- Cu2CdGeS2Se2 [Fmm2]: DFT (r2SCAN) frequency of the lowest Γ-point optical mode (negative values denote imaginary frequencies) 52.38 cm⁻¹, lattice thermal conductivity at 300 K, averaged over x, y and z 3.969 W m⁻¹ K⁻¹, average lattice thermal conductivity of the isotopically pure crystal at 300 K 4.002 W m⁻¹ K⁻¹
- RbNa2AuO2 [Pnnm]: DFT (r2SCAN) frequency of the lowest Γ-point optical mode (negative values denote imaginary frequencies) 39.76 cm⁻¹
- TiRh7 [Fm-3m], +3% biaxial strain in the (001) plane: GFN1-xTB (tight binding) frequency of the lowest Γ-point optical mode (negative values denote imaginary frequencies) 81.84 cm⁻¹
- Nb2MnRu [Fm-3m]: HSE12 frequency of the lowest Γ-point optical mode (negative values denote imaginary frequencies) 189.9 cm⁻¹
- Sn2Pb9Si [P3m1]: DFT (r2SCAN) frequency of the lowest Γ-point optical mode (negative values denote imaginary frequencies) 13.09 cm⁻¹
- HfZrCu2 [P4mm]: DFT (r2SCAN) frequency of the lowest Γ-point optical mode (negative values denote imaginary frequencies) 124.7 cm⁻¹
- TaIr7 [Fm-3m]: PET-OMat-S (machine-learned potential) frequency of the lowest Γ-point optical mode (negative values denote imaginary frequencies) 94.87 cm⁻¹
- Y2CoPtB [P4/mmm], +3% biaxial (110) strain at constant perpendicular cell length: DFT-PBEsol frequency of the lowest Γ-point optical mode (negative values denote imaginary frequencies) -28.39 cm⁻¹